crystal; space group; functional; remark; result
Ni₆U₂O₁₁; I4/mmm; r2SCAN+U; -; total magnetic moment 0.00 μB per formula unit
manganous sulfide; P6₃/mmc; r2SCAN+rVV10; -; magnetic moment 0.00 μB per formula unit
BaPdIn₃; Cmcm; r2SCAN+rVV10; -; total magnetic moment 0.00 μB per formula unit
Li11Rh7Pd4Ga22; C2/m; r2SCAN meta-GGA; -; magnetic moment 0.00 μB per formula unit
Ta4Os4Ir5Pt3; P-42m; DFT (PBE); -; magnetic moment 0.00 μB/formula unit
Ba₂CuInS₄; P4̄m2; r2SCAN meta-GGA; -; total magnetic moment 0.00 μB per formula unit
BaY₂NiO₅; Immm; r2SCAN meta-GGA; -; total magnetic moment 0.00 μB/formula unit
γ-trimeric sulfur trioxide; Pna2₁; r2SCAN+rVV10; -; net magnetic moment 0.00 μB/formula unit
InGaVF6; P312; r2SCAN+U; -; total spin moment 0.00 μB/formula unit
ordered inverse spinel Mg₂VO₄; P4₁22; r2SCAN meta-GGA; the magnetic order is undecided; total magnetic moment 1.00 μB per formula unit
MnGe₄Se₅; I4; DFT-LDA; not the ground state; net moment per formula unit 5.0 μB
Tm2PdPtSb2; P-4m2; HISS; another spin order may be lower; magnetic moment 4.00 μB per formula unit